[DFT (r2SCAN)] scheelite-type LuVO4 (space group I41/a): V NQCC (absolute value) = 7.00 MHz, highest-frequency V NQR line = 1.50 MHz, O-site Vzz = 3.19 ×10²¹ V/m², EFG asymmetry parameter η at the O site = 0.65, O NQCC (absolute value) = 1.97 MHz, highest-frequency O NQR line = 0.554 MHz